With DFT-PBEsol, we obtain for Y3PdAg2 [P4/mmm] a lowest optical phonon frequency at Γ (imaginary shown as negative) of 59.77 1/cm.

With r2SCAN with HSE06 band edges, we obtain for In on the Si site in CuInSiS4 [I-4, No. 82] (remark: further charges may be stable) a (1-/0) defect level above the top of the valence band of 0.63 eV and a (1-/0) defect level below the bottom of the conduction band of 2.09 eV.